compound  symmetry  method  remark  result
Ta2V3Al  No. 166  r²SCAN  metallic, and in good metals electrons carry most of the heat  Pugh's ratio B/G 2.49; v_l 5.45 km/s; transverse speed of sound 2.79 km/s; v_m 3.12 km/s; Debye characteristic temperature 377 K; glass limit of κ_lat 1.0 W/(m K)
BeCdZn2Te4  R3m  GGA-PBEsol  without LO-TO splitting  maximum zone-center phonon frequency (no LO-TO splitting) 468 cm^-1